Simulation summary

According to PBEsol, BeZn3Se4 (space group Pm) has a volume of the unit cell of 167.3 Å³, a number of formula units Z of 1 and a volume per atom of 20.91 Å³.

According to LDA, CoMnPdPt (space group #47) has a unit cell volume (Z = 1) of 50.83 Å³.

At the r2SCAN+rVV10 level, BaBi2CdIn (space group #194) shows a volume of the unit cell (20 atoms) of 714.8 Å³.

According to PBEsol, Mo7Ru (space group #229) has a cell volume V of 241.6 Å³ and a number of atoms in the cell of 16.

At the PET-OMat-S (machine-learned potential) level, CsTaO3 (cesium tantalate) (space group #221) shows a conventional cell volume (Z = 1) of 71.05 Å³.

At the MACE-MPA-0 (machine-learned potential) level, SSc2 (space group #164) shows a cell volume V (Z = 1) of 62.59 Å³.

At the OFR2 level, beta-sodium disulfide shows a volume of the unit cell of 167.3 Å³ and a number of atoms in the cell of 8.

According to LDA, BiLi3SSe3 (space group #8) has a cell volume V (16 atoms) of 371.3 Å³.